r²SCAN+U+rVV10 gives nickel ruthenium chloride (NiRuCl$_6$) [R3, no. 146] a volume of 22 Å³ per atom. r²SCAN+rVV10 predicts that CsKZrSe3 [C2/c] has a nearest neighbours (Zr–Se) of 2.50 Å, a nearest neighbours (K–Se) of 3.12 Å and a nearest neighbours (Cs–Se) of 3.67 Å. HSE06 predicts that LiTlMoF6 [C2] has a calculated least direct gap of 2.32 eV. r2SCAN predicts that strontium nickel arsenide (SrNi$_5$As$_3$) [Cmcm, no. 63] has a width of hyperbolic range of 0.00 eV and a mean interband ε2 from 800 to 2500 nm of 35.